Simulation summary

Q: What does r2SCAN, harmonic, at constant volume give for LaScTeO6 (P-31c, no. 163)?
A: The r2SCAN harmonic phonon heat capacity at 298 K is 169.2 J/(mol K).

Q: What does r2SCAN, harmonic, at constant volume give for Nb3Si (I-4, no. 82)?
A: The r2SCAN harmonic phonon heat capacity at 298 K is 90.4 J/(mol K).

Task: estimate the r2SCAN, harmonic, at constant volume result for PaTiTc2 (Fm-3m, no. 225).
Answer: r2SCAN harmonic phonon heat capacity at 298 K 95.6 J/(mol K)

Task: estimate the r2SCAN, harmonic, at constant volume result for Li3SeF (Pm-3m).
Answer: r2SCAN harmonic phonon heat capacity at 298 K 108.0 J/(mol K)